Simulation summary

* GaDy$_3$S$_6$ [#36]: DFT (r2SCAN) electron mass (along a) 0.60 m_e, electron mass (along b) 0.96 m_e, electron mass (along c) 1.0 m_e
* InLa$_2$SbO$_7$ [#74]: DFT (r2SCAN) electron mass (along b) 0.39 m_e, electron mass (along c) 0.40 m_e, electron mass (along a) 0.41 m_e